crystal	symmetry	method	remark	net moment [μB per formula unit]
BiCdSe2I	C2/m	r2SCAN+rVV10	-	0.00
cubic CaSiO3 perovskite	Pm-3m	hybrid DFT (HSE06)	-	0.00
yttrium carbide (Y<sub>4</sub>C<sub>3</sub>)	I-43d	r2SCANh	-	0.00
praseodymium beryllium manganese oxide (Pr<sub>2</sub>BeMnO<sub>6</sub>)	R-3	DFT (r2SCAN)	4f moments left out	0.00
kravtsovite (PdAg<sub>2</sub>S)	-	DFT (r2SCAN)	-	0.00
Mg3GaN3	R3m	DFT (r2SCAN)	-	0.00
HgCd<sub>3</sub>TeSe<sub>3</sub>	R3m	r2SCAN+rVV10	-	0.00
Cu4O3	I41/amd	DFT (LDA)	other calculations of this phase find no net moment	0.51
Na2FeO4	Cmcm	r2SCAN+U	-	0.00
LaMnRhGe2	I-4m2	DFT (r2SCAN)	-	0.00
Ba2CoMnO6	C2/m	r2SCAN+U	-	4.0
La4Ni2CdSn	P21/m	DFT (r2SCAN)	-	0.00